Calculated properties

r2SCAN+rVV10 gives Be5PoTe4 [I-4] a shear modulus of 41 GPa and a Young's modulus of 101 GPa.